Calculated properties

hexagonal PdNi (No. 187) | r2SCAN | total magnetic moment: 1.2 μB/formula unit
triclinic HfGa2ZnS6 (No. 1) | r²SCAN+rVV10 | total magnetic moment: 0.00 μB/formula unit